Simulation summary

| Compound | Symmetry | Case | measured | Theory | Remark | Result |
|---|---|---|---|---|---|---|
| Ta (110) deposited on KCl (001) | - | - | - | r²SCAN+rVV10 | - | metal–substrate distance 2.94 angstrom |
| HgBr2 | P-3m1 | - | HgBr2 (Cmc21): band gap = 3.6 eV | LDA (VWN) | - | calculated band-gap energy 1.41 eV |
| scheelite-type YVO4 | I41/a | -3% biaxial strain in the (100) plane | unstrained YVO4 (tetragonal, I41/amd): refractive index = 2.1 (single crystal, average index) | r2SCAN | - | lowest Γ-point phonon frequency excluding acoustic modes (imaginary reported as negative) 152.9 cm⁻¹; ⟨ε_∞⟩ 4.713; isotropically averaged refractive index n(λ → ∞) 2.171 |
| YTa2Ga2 | I4/mmm, tetragonal | - | - | r2SCAN | - | PDOS(E_F) of yttrium 4d orbitals per eV per atom of Y 0.49; PDOS(E_F) of tantalum 5d orbitals per eV per atom of Ta 1.04; PDOS(E_F) of gallium 4s orbitals per eV per atom of Ga 0.011; PDOS(E_F) of gallium 4p orbitals per eV per atom of Ga 0.28 |
| ZnIn2SnO6 | R3, rhombohedral | - | - | MPB, on r²SCAN with the gap of HSE06 | - | min. pitch of two adjacent waveguides operating at 450 nm 762 nm |
| BaVAg6 | Pm, monoclinic | - | - | r2SCAN | - | ρ_calc 8.22 g/cm^3; energy relative to competing phases 62 meV per atom; E_coh 3.05 eV atom⁻¹; electronic density of states at the Fermi level N(E_F) 0.47 per eV per atom |
| Nd3Ga3Ge2O10S3 | P-62c, hexagonal | - | - | revPBE | - | V/N 16.2 A^3/atom |
| BeTe | F-43m | +2.25% shear strain between [110] and [001] | - | PBEsol | - | E_strain 1.773 meV per atom; tangential stress 1.144 GPa |
| cubic AlSb (100)/orthorhombic As2O5 (100) heterostructure | - | - | - | r²SCAN+rVV10 with HSE06 band edges | - | valence band offset E_v(film) − E_v(substrate) 2.86 eV; conduction band offset E_c(film) − E_c(substrate) 0.62 eV |
| Ho2O2S | P-3m1, trigonal | - | - | r2SCAN | - | ratio of bulk modulus to shear modulus 1.80; speed of longitudinal sound waves 5.36 km s⁻¹; v_t 3.02 km s⁻¹; v_m 3.36 km s⁻¹; θ_D 397 K; minimum lattice thermal conductivity κ_min 1.0 W/(m·K) |
| Hf2W2N3 | Imm2 | -1% biaxial strain in the (010) plane | - | r2SCAN | - | average DOS within approximately ±0.2 eV of the Fermi level 0.472 states/eV per atom; E_strain 5.384 meV per atom; average in-plane stress (tensile positive) -7.150 GPa |
| CsTl2NbSe4 | I-42m, tetragonal | - | - | DD-RSH-CAM | - | calculated band-gap energy 3.24 eV |
| C17H13NO4Ti | P21 | - | - | r²SCAN+rVV10 | - | energy above the hull (EAH) 254 meV per atom; E_coh 5.37 eV atom⁻¹; ρ_calc 1.68 g/cm^3 |
| BaHfS3 | R-3, rhombohedral | - | - | r²SCAN+rVV10 shifted to the HSE06 gap | - | threshold energy for direct absorption of 1 per micrometer 3.53 eV; calculated absorption edge offset above E_g 0.06 eV; threshold energy for direct absorption of 10 per micrometer 3.70 eV; 589 nm absorption coefficient due to k-conserving transitions 0.00 per μm; theoretical maximum power conversion efficiency of a 0.5 μm thick solar cell from direct absorption 1.1 % |
| Ca2Rh4Ga3Sn | P-4m2, tetragonal | - | - | r2SCAN | - | density of states at the Fermi energy 0.46 per eV per atom |
| Sr2Sc2(B2O5)(BO3)2 | P-1, triclinic | O vacancy defect, site 2i at 0.04 0.24 0.56 | - | r²SCAN with HSE06 band edges | - | number of singly occupied orbitals in the +2 charge state 0.00; number of singly occupied orbitals in the 0 charge state 0.00; number of singly occupied orbitals in the -1 charge state 1; number of singly occupied orbitals in the -2 charge state 0.00 |
| A-type Pr2O3 | P-3m1, trigonal | (01-11) face | - | the study of adsorption in HSE06 (starting from r²SCAN's structures) | - | hydrogen adsorption energy calculated with the HSE06 hybrid functional 0.90 eV |
| orthorhombic BiF3 (101)/rhombohedral Sb2TeSe2 (0001) | - | - | - | r²SCAN+rVV10 | - | interface separation energy 0.277 J/m²; minimum atom–atom distance between film and substrate 3.11 angstrom; dipole potential step across the interface 0.679 eV |
| Pt3Bi gate on a-Al2O3 | - | - | - | r2SCAN | a learned potential made the glass; this method failed a lab check: effective work function on HfO₂ | effective workfunction Φ_eff 4.49 eV |
| ordered Cd0.25Mg0.75Se | R-3m, rhombohedral | - | - | PBEsol | - | V/N 20.8 A^3/atom |
| corundum-type Mg4Ta2O9 | - | Mg vacancy defect, site 4d at 1/3 2/3 0.02 | - | r²SCAN with HSE06 band edges | - | (2+/+) charge transition level above the VBM 0.85 eV; (2+/+) charge transition level below the CBM 5.11 eV; (-/2-) charge transition level above the VBM 1.62 eV; (-/2-) charge transition level below the CBM 4.33 eV |
| Cu4Au3 | I4/mmm, tetragonal | - | - | r2SCAN | - | PDOS(E_F) of copper 3d orbitals per eV per atom of Cu 0.10; PDOS(E_F) of gold 5d orbitals per eV per atom of Au 0.076 |
| BeO | P42/mnm | at 300 K | - | r2SCAN | - | frequency below which phonons contribute 50% of κ_L in 100 nm grains 334 cm⁻¹; frequency below which phonons contribute 90% of κ_L in 100 nm grains 530 cm⁻¹ |
| Ca2Ge3O8 | R-3m, rhombohedral | - | - | HSE06 | - | calculated smallest direct band-gap energy E_g,dir 4.99 eV; calculated E_g^SOC 4.58 eV; ρ_calc 4.67 g/cm^3; energy relative to competing phases 64 meV per atom |